Calculated properties

Compound; Space group; Case; Functional; Result
Ag6 La5 Y1; #65; -; r²SCAN; "energy above the convex hull 12 meV per atom; E_coh 3.68 eV atom⁻¹; N(EF) 0.77 per eV per atom; band value of the electronic specific heat coefficient 21.7 mJ/(mol K²); density 7.30 g/cm^3"
Co2 Ir1 Ta2; #127; -; r²SCAN; "energy above the convex hull 21 meV per atom; E_coh 6.82 eV atom⁻¹; N(EF) 0.37 per eV per atom; band value of the electronic specific heat coefficient 4.40 mJ/(mol K²); density 15.91 g/cm^3; ΔHf (incl. SOC) -0.336 eV atom⁻¹"
As12 Ni16 Y5 Zr3; #189; -; r²SCAN; "energy above the convex hull 0.0 meV per atom; E_coh 4.96 eV atom⁻¹; N(EF) 0.50 per eV per atom; band value of the electronic specific heat coefficient 42.1 mJ/(mol K²); density 7.79 g/cm^3"
In4 Mg1 Sr5; #123; -; r²SCAN; "energy above the convex hull 38 meV per atom; E_coh 2.47 eV atom⁻¹; N(EF) 0.57 per eV per atom; band value of the electronic specific heat coefficient 13.4 mJ/(mol K²); density 4.50 g/cm^3"
C2 Co4 Rh1 Ru1 Sc2; #139; -; PBEsol+DMFT; electronic specific-heat coefficient γ 31.10 mJ/(mol K²)
Co2 Hf1 Ru2 Sc2 Ti1; #99; +2.25% shear deformation between [001] and [110]; PBEsol+DMFT; electronic specific-heat coefficient γ 9.936 mJ/(mol K²)
Mo1 Zn3; #221; -; PBEsol+DMFT; electronic specific-heat coefficient γ 2.788 mJ/(mol K²)
Hf2 Nb2 Ru1; #139; -; r²SCAN; "energy above the convex hull 33 meV per atom; E_coh 6.69 eV atom⁻¹; N(EF) 0.97 per eV per atom; band value of the electronic specific heat coefficient 11.45 mJ/(mol K²); density 11.73 g/cm^3; ΔHf (incl. SOC) -0.319 eV atom⁻¹"